Computed values

PET-OMAD-S (machine-learned potential) gives NaBeP [P-6m2] a unit cell volume (Z = 1) of 51.45 Å³ and a volume per atom of 17.15 Å³.
r²SCAN predicts that Ba$_{3}$Sn [P6$_{3}$/m] has a unit cell volume of 368.2 Å³ and a number of atoms in the cell of 8.